Compound	Symmetry	Functional	Result
monoclinic Sr₃Ga₂As₄	C2/m	r2SCAN	E_f -1.00 eV atom⁻¹
rhombohedral ordered MgTe₀.₅Se₀.₅	R3m	r2SCAN+rVV10	mean net atomic charge of Mg from Bader analysis 1.63 e; mean net atomic charge of Te from Bader analysis -1.60 e; mean net atomic charge of Se from Bader analysis -1.66 e